Q: What does DFT-PBEsol give for cubic Sr2RuAlO6 (space group Fm-3m, no. 225) (remark: not the ground state)?
A: The unit cell volume (40 atoms) is 450.6 Å³ and the volume per atom is 11.27 Å³.